First-principles data

When Mg3IrGa3 (C2/m, monoclinic) is calculated with r2SCAN, the D(EF) is 0.34 per eV per atom. We ran r2SCAN on La4Pd2Au5 (P2/m, monoclinic) and found that its D(EF) is 0.63 per eV per atom. When LaZn2Ga5 (Immm, orthorhombic) is calculated with r2SCAN, the D(EF) is 0.30 per eV per atom. We ran r2SCAN on Nb6NiRu (I4/mmm, tetragonal) and found that its D(EF) is 1.11 per eV per atom.